Formula & Space group & Method & Result \\
\hline
monoclinic HgCsF4 & C2/c & DFT-HSE06 & calculated minimum direct energy gap 3.02 eV \\
orthorhombic ZnB4O7 (zinc tetraborate) & Cmcm & DFT-HSE06 & calculated minimum direct energy gap 7.94 eV; calculated band gap with SOC 7.74 eV \\